According to PBE, Sc5Co2In4 [Pbam] has a magnetic moment of 0.00 μB/formula unit.